DFT results

Ta3MoCo3Al (space group P-6m2); DFT-PBEsol; unit cell volume 114.5 Å³; number of formula units Z 1